{"compound": "ReSi2CN3", "space_group": "R3m, #160", "method": "r2SCAN, of the electrons alone, at long wavelengths", "birefringence": 0.822, "refractive index": 2.700}